Simulation summary

crystal & space group & system & functional & result \\
\hline
Ge1 Pt2 Se2 Sn1 & P21, No. 4 & (001) biaxial strain, ε∥ = -4.5%, ε⊥ = 0 & HSE & theoretical minimum direct band gap 1.433 eV; total energy per atom referenced to zero strain 91.51 meV per atom; ⟨σ∥⟩ (tension positive) -18.56 GPa \\
Na2MnSiSe4 & P-4 & +1% biaxial strain in the (100) plane & TASK & theoretical minimum direct band gap 2.849 eV \\